Zr3Ag2 (I4/mmm, No. 139)
functional: r²SCAN
Bader volume averaged over Zr sites: 18.4 Å3
Bader volume averaged over Ag sites: 23.7 Å3

Li2BiS3 (P-1, No. 2)
functional: HSE
theoretical E_gap: 2.0 eV

P63mc GaN(11-20) on Fm-3m HfO2(110), fit 3
functional: r2SCAN+rVV10
interfacial work of separation: 1.56 J/m2
minimum distance across the interface d_min: 1.83 Å
interface dipole potential: 1.48 eV

ordered RbTe0.5S0.5 (Pnma, No. 62)
functional: r2SCAN+rVV10
elongation of the Wulff shape: 1.26
flatness of the equilibrium crystal shape: 1.088
relative area of the most exposed facet family in the Wulff construction: 45 %
area-weighted mean surface energy from the Wulff construction: 0.29 J/m2
formation energy of a 5 nm nanoparticle: -0.992 eV per atom
ECS sphericity: 0.92

ZnS (P3m1, No. 156)
functional: HSE
electronic contribution to the dielectric constant: 5.14
refr. index: 2.27
refractive index anisotropy (Δn): 0.004
below-bandgap Fresnel reflectance: 0.150
clamped-ion polarisability: 5.42 Å³ per formula unit
lab value: ZnS (phase not stated): electronic permittivity 5; ZnS (wurtzite, P63mc): size of the birefringence 0.004 (single crystal, at 1400 nm); ZnS (zincblende, F-43m): refractive index 2.36 (single crystal, n0)

ordered Mn3Ge0.5Si0.5 (P4/mmm, No. 123)
functional: r²SCAN
optical absorption per unit volume of a small spherical particle in water between 400 and 700 nm: 12 μm²/μm³
optical absorption per unit volume of a small spherical particle in water between 700 and 1350 nm: 4.3 μm²/μm³

SrCaPd2Zn2 (P-3m1, No. 164)
functional: r²SCAN
heat of formation: -0.6 eV per atom

NaLi2AgI4 (I-42m)
functional: r²SCAN
lattice constant a: 6.626 Å
lattice parameter c: 13.21 Å
mass density: 3.737 g/cm^3
⟨dNN⟩: 2.831 Å
minimum first-shell distance around Na: 3.037 Å
first-shell Na bond distance (max.): 3.037 Å

CdInGaTeSe3 (P1, No. 1)
functional: r2SCAN+rVV10
gallium electric field gradient (Vzz): 1.84 ×10²¹ V/m²
η of the EFG at Ga: 0.08
Ga quadrupolar coupling magnitude: 7.61 MHz
Ga NQR frequency ν_NQR (highest line): 3.81 MHz
tellurium electric field gradient (Vzz): -25.5 ×10²¹ V/m²
η of the EFG at Te: 0.58

KUTiO5 (C2/c, No. 15)
functional: r2SCAN+U
largest spin magnetic moment in an atom-centered sphere: 0.90 μ_B
splitting between spin-up and spin-down bands averaged over the top 1 eV of filled states: 0.003 eV
average spin splitting within 1 eV above the conduction band minimum: 0.026 eV

RbV5S8 (Cm, No. 8), absolute temperature 300 K
functional: r²SCAN
phonon thermal conductivity in the a direction inside one 100 nm grain: 1.8 W/(m·K)
lattice thermal conductivity along the b axis within a single 100 nm grain: 5.2 W/(m·K)
lattice contribution to the thermal conductivity along c within one grain of size 100 nm: 1.6 W/(m·K)

NbNi14Zn (P4/mmm)
functional: r²SCAN
distance between nearest nickel atoms: 2.45 Å
first-neighbor distance r(Nb–Ni): 2.50 Å
first-neighbor distance r(Ni–Zn): 2.50 Å

(110)-oriented Ag2BiSbSe4 surface (Imma, No. 74), film thickness 8.6 Å
functional: SG4
surface electron affinity: 4.2 eV

B20 PdGa (100)/cubic lutetium titanate (100) junction
functional: r2SCAN+rVV10
minimum distance across the interface d_min: 1.85 Å
interface dipole potential: 0.32 eV

ZnIn2SnP4 (I-42m, No. 121)
functional: r²SCAN
largest linear electro-optic coefficient: 2.86 pm/V
largest product of the cubed refractive index and the Pockels coefficient: 92.2 pm/V
maximum electro-optic figure of merit n³r/ε (ε along the field): 7.19 pm/V

(010)-oriented Ag2CdSiSe2S2 surface (Fmm2, No. 42), top layer half a layer of Ag, then Se
functional: r²SCAN
average surface stress (fxx + fyy)/2 (positive in tension): 0.5 N/m